Calculated properties

1. orthorhombic YCr$_3$Fe$_9$ in Imm2: r²SCAN with spin–orbit coupling magnetic hardness parameter 0.36, spin magnetisation 1.24 T
2. tetragonal Ni$_2$Pt$_6$Al in P4$_2$/mnm: r²SCAN with spin–orbit coupling magnetic hardness parameter 4.95, bound on the energy product 10 kJ/m³, spin magnetisation 0.23 T